Calculated properties

magnesium cadmium tin sulfide Mg2CdSn2S5 (I4/mmm) by PBE → conventional cell volume (20 atoms) 431.3 Å³
Sr2Zn4Ga3Sn intermetallic (P-4m2) by r2SCAN → conventional cell volume (Z = 1) 211.7 Å³
TiB12 (Fm-3m) by r2SCAN → conventional cell volume 395.2 Å³, number of formula units Z 4, volume per atom 7.600 Å³
Rh3Pd intermetallic (P4/mmm) by r2SCAN → conventional cell volume 56.12 Å³, number of atoms in the cell 4, volume per atom 14.03 Å³
InNiSn intermetallic (F-43m) by PBEsol → conventional cell volume (Z = 4) 231.5 Å³
Al5Bi2AsSb2 (R3m) by HSE06 → conventional cell volume (hexagonal axes) 870.3 Å³, number of atoms in the cell 30
BeSnSSe (P3m1) by r2SCAN (remark: doubtful: it relaxed to a cell whose proportions differ from the given one's by over 8%) → conventional cell volume 106.5 Å³, number of atoms in the cell 4
rubidium potassium cesium phosphide RbKCsP (P6_3mc) by PET-OMat-S (machine-learned potential) → conventional cell volume 345.3 Å³, number of formula units Z 2
rhenium tetrachloride (Fdd2) by r²SCAN+rVV10 → conventional cell volume 908.0 Å³, number of formula units Z 8, volume per atom 22.70 Å³
ordered InP0.2As0.8 (Imm2) by PBEsol → conventional cell volume 549.6 Å³, number of atoms in the cell 20
Li2GaAlS4 (Pc) by PBE → conventional cell volume 326.2 Å³, number of atoms in the cell 16
LiMgCoPb intermetallic (F-43m) by PBEsol → conventional cell volume (16 atoms) 253.1 Å³
C17H17ClN2O3 (P-1) by r²SCAN+rVV10 → conventional cell volume 749.6 Å³, number of atoms in the cell 80, volume per atom 9.370 Å³
Zr3NiLiCuAl3 (P-62c) by r2SCAN → conventional cell volume 297.9 Å³, number of atoms in the cell 18
Zr3Mo3GaSn intermetallic (R3) by PBEsol → conventional cell volume (hexagonal axes, 24 atoms) 429.5 Å³
Ni2Au (C2/m) by EAM (force field) → conventional cell volume 157.6 Å³, number of formula units Z 4, volume per atom 13.13 Å³